Computed values

- bismuth indium telluride Bi2In2Te5 (space group P-3m1, trigonal): vdW-DF-cx theoretical VBM–CBM gap 0.00 eV
- Y2MgTe3 (space group R-3c): hybrid DFT (HSE06) theoretical VBM–CBM gap 0.00 eV
- barium palladium oxide BaPdO3 (space group P6_3/mmc, hexagonal): vdW-DF-C09 theoretical VBM–CBM gap 1.26 eV
- zinc nickel gold oxide ZnNiAu2O6 (space group C2/c, monoclinic): hybrid DFT (HSE06) theoretical VBM–CBM gap 0.00 eV
- sodium platinum uranium sulfide NaPtUS3 (space group Cmcm, orthorhombic): hybrid DFT (HSE06) theoretical VBM–CBM gap 1.12 eV
- Cs2Rb2KCuSb2 (space group R-3m): hybrid DFT (HSE06) theoretical VBM–CBM gap 1.54 eV
- GaAlB2P4 (space group Pm), -2.4% biaxial strain in the (100) plane, other dimensions held: DFT (PBEsol) (remark: doubtful: the gap is so narrow that the bands may be crossed or inverted) theoretical VBM–CBM gap 0.06 eV
- magnesium lanthanum oxide MgLa2O4 (space group Cmce, orthorhombic), in the MgIn2O4 lattice: DD-RSH-CAM theoretical VBM–CBM gap 5.47 eV